First-principles data

crystal, symmetry, measured, functional, remark, result
Ni3(SeO3)3·H2O, P-1, -, DFT-HSE06, -, calculated minimum direct band gap 4.56 eV
Pb(BF4)Br, C2/m, -, DFT-HSE06, -, calculated minimum direct band gap 4.97 eV; calculated band gap including spin-orbit coupling 4.16 eV; calculated lowest direct energy gap with spin–orbit effects 4.32 eV
La3N2F3, C2/m, -, r²SCANh, -, calculated minimum direct band gap 2.05 eV; calculated band gap including spin-orbit coupling 1.98 eV; calculated density 5.54 g cm⁻³; formation energy ΔEcp relative to the most competing phases 117 meV per atom
Ca3UN4, I4/mmm, -, DFT-HSE06, -, calculated minimum direct band gap 2.52 eV; calculated band gap including spin-orbit coupling 2.16 eV; calculated density 5.87 g cm⁻³; formation energy ΔEcp relative to the most competing phases -90 meV per atom
Tb2CuGe4O12, P-1, -, DFT-HSE06, 4f levels left out, calculated minimum direct band gap 4.49 eV
NaZnZr2F11, C2/m, -, DFT-HSE06, -, calculated minimum direct band gap 8.28 eV; calculated band gap including spin-orbit coupling 8.22 eV
CsHIF, Cm, -, r²SCAN+rVV10, -, calculated minimum direct band gap 4.75 eV; calculated band gap including spin-orbit coupling 4.49 eV
aluminium sulphide (Al2S3), Cc, Al2S3 (P61): band gap 4.1 eV; Al2S3 (wurtzite): band gap 4.1 eV (298 K), DFT-HSE06, -, calculated minimum direct band gap 4.05 eV; calculated band gap including spin-orbit coupling 3.98 eV
C18H12Br2, P21/c, -, DFT-HSE06, -, calculated minimum direct band gap 2.12 eV; calculated band gap including spin-orbit coupling 2.11 eV
TlFeNpO6, P-31c, -, DFT-HSE06, -, calculated minimum direct band gap 2.53 eV
Ra(OH)2·H2O, P21/m, -, DFT-HSE06, -, calculated minimum direct band gap 5.64 eV; calculated band gap including spin-orbit coupling 5.58 eV; calculated lowest direct energy gap with spin–orbit effects 5.59 eV
CsDyZnTe3, Cmcm, "band gap 2.12 eV (orthorhombic, approximate)", "HSE06, corrected for spin-orbit coupling", 4f levels left out, calculated minimum direct band gap 1.91 eV